First-principles data

Ca₂SrSe₃ (P3̄m1, #164), self-localized hole
functional: r2SCAN+rVV10
remark: no self-trapped carrier was found
stabilisation energy of the self-trapped state: 0.00 eV

Au₃Nd₃Sb₄ (I4̄3d, #220)
functional: r2SCAN+rVV10
ratio of bulk to shear moduli (K/G): 1.93
P-wave velocity VP: 3.84 km/s
transverse speed of sound: 2.13 km/s
Debye velocity: 2.37 km/s
Debye temperature TD: 241 K
lower limit of lattice thermal conductivity: 0.52 W m⁻¹ K⁻¹

V₃Hg₂Ba₂TlO₁₂ (I4₁/acd, #142)
functional: HSE06
computed bandgap energy: 3.23 eV

GaAl3N4 (Pm), electrons
functional: HSE06 + spin-orbit coupling
maximum PF/τ at 300 K: 2.2 ×10¹⁰ W/(m K² s)
maximum PF/τ at 600 K: 6.1 ×10¹⁰ W/(m K² s)
maximum PF/τ at 900 K: 11 ×10¹⁰ W/(m K² s)

RuGd₂O₆ (C2/c, #15), neutral Ru vacancy (V(Ru)), Ru-rich conditions
functional: r2SCAN
formation energy before relaxation: 12.06 eV
total moment difference (final − initial): 2 Bohr magnetons

AgNO₃ (R3̄c, #167), +1.5% [0001]/[112̄0] shear strain
functional: PBEsol
computed bandgap energy: 1.57 eV

interface between RuAl(110) and SrO(110) (rock salt structure)
functional: r2SCAN+rVV10 with HSE06 band edges
n-type Schottky barrier height: 1.65 eV

InYBa (P4/nmm, #129)
functional: r2SCAN
interband ε2 at 3 eV: 9.0
interband ε2 at 5 eV: 5.1

VAgF₆ (C2/m, #12)
functional: r2SCAN
mean atoms-in-molecules (AIM) basin volume for Ag: 19.1 Å3
mean atoms-in-molecules (AIM) basin volume for V: 5.8 Å3
mean atoms-in-molecules (AIM) basin volume for F: 14.8 Å3

Fe2RhCu (P4/mmm)
functional: r2SCAN
3d orbital population per Fe atom (occupied states): 6.6
normalized first moment of the occupied Fe 3d projected density of states about EF: -3.00 eV
4d orbital population per Rh atom (occupied states): 8.5
normalized first moment of the occupied Rh 4d projected density of states about EF: -2.78 eV
3d orbital population per Cu atom (occupied states): 9.7
normalized first moment of the occupied Cu 3d projected density of states about EF: -3.17 eV

VGdO₄ (I4₁/amd, #141), uniaxial [001] strain of -0.8%
functional: r2SCAN
largest local spin magnetic moment μ_spin: 6.751 Bohr magnetons
E_strained − E_unstrained: 0.802 meV per atom
longitudinal stress in uniaxial tension (+) or compression (−): -2.200 GPa

Sr2Au3Ga (Pmm2)
functional: PBEsol
Debye temperature from elastic wave velocities: 166.6 K

Ag₄VHf₅ (Cmmm, #65)
functional: HSE06
formation enthalpy: -0.05 eV atom⁻¹

Co₂TlCs₃F₈ (P3̄m1, #164)
functional: r2SCAN+U
electron effective mass m*: 8.20 m_0

Fe₃LaGe₂ (P6₃/mmc, #194), without spin polarization
functional: r2SCAN
lattice parameter a: 3.977 Å
c: 14.10 Å
ρ: 7.766 g/cc
mean NN distance: 2.451 Å

Mo₄Sb₆Te₁₇ (P312, #149)
functional: r2SCAN+rVV10
formation enthalpy: -0.18 eV atom⁻¹

Zn6Al (P4/nbm)
functional: r2SCAN
electronic DOS at the Fermi energy: 0.23 per eV per atom

VTe₄ (P4/nbm, #125)
functional: r2SCAN+rVV10
3d orbital population per V atom (occupied states): 3.9
normalized first moment of the occupied V 3d projected density of states about EF: -1.73 eV
5s orbital population per Te atom (occupied states): 1.9
normalized first moment of the occupied Te 5s projected density of states about EF: -11.46 eV
5p orbital population per Te atom (occupied states): 4.2
normalized first moment of the occupied Te 5p projected density of states about EF: -3.15 eV

AgCa₂Sb (Fm3̄m, #225)
functional: r2SCAN+rVV10
interband ε2 at 0.5 eV: 76
interband ε2 at 0.75 eV: 71
interband ε2 at 1 eV: 31
interband ε2 at 1.25 eV: 17
interband ε2 at 1.5 eV: 12
interband ε2 at 2 eV: 10

Hf₅Ga₃/H-terminated diamond(111)
functional: r2SCAN
interfacial energy: 0.56 J/m²

Ir₄BaSi₄ (I4/m, #87)
functional: HSE06
computed bandgap energy: 0.00 eV

Sn₆NiY₂ (Cmmm, #65)
functional: r2SCAN
ρ × λ (worst axis): 57.8 ×10⁻¹⁶ Ω m²

Cu₈SF₆ (R3̄, #148)
functional: PET-MAD-S 1.6+D3(BJ) (machine-learned potential)
remark: doubtful: it relaxed to a cell whose proportions differ from the given one's by over 8%
lowest zone-center optical phonon frequency (negative if imaginary): 64.68 1/cm

ZnAuTa₄C₂ (P6̄m2, #187)
functional: r2SCAN
real dielectric function ε1(633 nm): 3.0
ε2 at 633 nm: 19